First-principles data

Q: What does r²SCAN give for Ni14RuGa (Amm2)?
A: The magnitude of e²qQ/h at the Ga site is 20.8 MHz and the frequency of the uppermost Ga NQR line is 10.4 MHz.